Calculated properties

[DFT-PBEsol] rhombohedral CdPbF₆ in No. 148: lowest ω_opt(Γ) (< 0 if imaginary) = -55.55 cm⁻¹, mean high-frequency relative permittivity = 3.641, direction-averaged n(0) = 1.908
[optB88-vdW] cubic TiMnRhPb in No. 216: lowest ω_opt(Γ) (< 0 if imaginary) = 171.9 cm⁻¹
[DFT-r2SCAN] tetragonal MgTiZn in No. 129: lowest ω_opt(Γ) (< 0 if imaginary) = 107.0 cm⁻¹
[DFT-r2SCAN] tetragonal ZrPdNiSi₂ in No. 119: lowest ω_opt(Γ) (< 0 if imaginary) = 107.6 cm⁻¹
[DFT-PBEsol] hexagonal CsY₂TlSe₄ in No. 187, +0.5% uniaxial strain along [0001]: lowest ω_opt(Γ) (< 0 if imaginary) = 36.79 cm⁻¹, mean high-frequency relative permittivity = 6.984, direction-averaged n(0) = 2.643, birefringence n_∥ − n_⊥ relative to the optic axis = -0.085
[MACE-MPA-0 (machine-learned potential)] SrAlB2O6 in R-3: lowest ω_opt(Γ) (< 0 if imaginary) = 100.1 cm⁻¹
[DFT-PBEsol] Sn9Si in R3m, +1% biaxial strain in the (0001) plane: lowest ω_opt(Γ) (< 0 if imaginary) = 26.04 cm⁻¹
[SevenNet-0+D3(BJ) (machine-learned potential)] rhombohedral LaFI₂ in No. 160: lowest ω_opt(Γ) (< 0 if imaginary) = 54.64 cm⁻¹
[DFT-r2SCAN] monoclinic CsKLi₂ZrTe₄ in No. 3, on the lattice of CsKLi2ZrSe4: lowest ω_opt(Γ) (< 0 if imaginary) = 41.44 cm⁻¹, mean high-frequency relative permittivity = 5.354, direction-averaged n(0) = 2.314
[PET-MAD-S 1.6 (machine-learned potential)] tetragonal SrPtGe₃ in No. 107, +1.2% uniaxial strain along [001]: lowest ω_opt(Γ) (< 0 if imaginary) = 84.65 cm⁻¹
[DFT-PBEsol] MnRh2 in C2/m, on the lattice of MnPd2: lowest ω_opt(Γ) (< 0 if imaginary) = 105.8 cm⁻¹
[optB88-vdW] trigonal Te in No. 152, +4.5% shear strain between [0001] and [1-100]: lowest ω_opt(Γ) (< 0 if imaginary) = 78.68 cm⁻¹
[MACE-MPA-0 (machine-learned potential)] Cu2ZrAs2 in P-3m1: lowest ω_opt(Γ) (< 0 if imaginary) = 75.01 cm⁻¹
[DFT-r2SCAN] tetragonal Cs₂TlVSe₄ in No. 121: lowest ω_opt(Γ) (< 0 if imaginary) = 30.08 cm⁻¹
[DFT-r2SCAN] Ti2In in Cmcm: lowest ω_opt(Γ) (< 0 if imaginary) = 29.24 cm⁻¹
[DFT-r2SCAN] Ba2CuO2F in R-3m, +2% biaxial strain in the (0001) plane: lowest ω_opt(Γ) (< 0 if imaginary) = 53.68 cm⁻¹, mean high-frequency relative permittivity = 3.500, direction-averaged n(0) = 1.871, birefringence n_∥ − n_⊥ relative to the optic axis = -0.122
[DFT-HSE06] HfVAl2 in P4/mmm: lowest ω_opt(Γ) (< 0 if imaginary) = 106.5 cm⁻¹
[DFT-r2SCAN] GeSiO4 in Cmmm, at 16 GPa: lowest ω_opt(Γ) (< 0 if imaginary) = 172.3 cm⁻¹, average κ_L at 300 K = 80.02 W/m-K, mean phonon thermal conductivity κ_ph at 300 K, excluding phonon-isotope scattering = 85.75 W/m-K
[AM05] tetragonal AgInTe₂ in No. 122, +2.25% uniaxial strain along [110]: lowest ω_opt(Γ) (< 0 if imaginary) = 32.67 cm⁻¹
[DFT-PBEsol] monoclinic In₂Ga₂AsP₂Sb in No. 3, at 1.5 GPa: lowest ω_opt(Γ) (< 0 if imaginary) = 48.62 cm⁻¹
[DFT-PBEsol] tetragonal YScIn₂N₄ in No. 123, +1.2% biaxial strain in the (001) plane (remark: doubtful): lowest ω_opt(Γ) (< 0 if imaginary) = -146.3 cm⁻¹
[DFT-PBEsol] Sc2SnP in Cmcm, on the lattice of Sc2GaP: lowest ω_opt(Γ) (< 0 if imaginary) = 70.01 cm⁻¹
[DFT-r2SCAN] monoclinic Cs₄AuHCl₂ in No. 10, +0.5% uniaxial strain along [010]: lowest ω_opt(Γ) (< 0 if imaginary) = 23.01 cm⁻¹
[DFT-r2SCAN] orthorhombic SrCaSn₂O₆ in No. 26: lowest ω_opt(Γ) (< 0 if imaginary) = 103.7 cm⁻¹, mean high-frequency relative permittivity = 3.971, direction-averaged n(0) = 1.993